Simulation summary

Q: What does r2SCAN+U give for a configurationally random alloy of CaCrAlO$_{4}$ (Pnma, no. 62)?
A: The volume is 10 Å³ per atom.

Q: What does DFT (r2SCAN) give for rhombohedral ordered Mg$_{1.5}$Zn$_{3.5}$Al (R$\bar{3}$m, no. 166)?
A: The volume is 16 Å³ per atom.

Q: What does PET-OMAD-S (machine-learned potential) give for orthorhombic TiSnO$_{4}$ (Pmma, no. 51) (m/n superlattice, m = 2, n = 2)?
A: The volume is 13 Å³ per atom.

Task: estimate the DFT (r2SCAN) result for Sr2Ag5In4 (Fmmm).
Answer: volume 25 Å³ per atom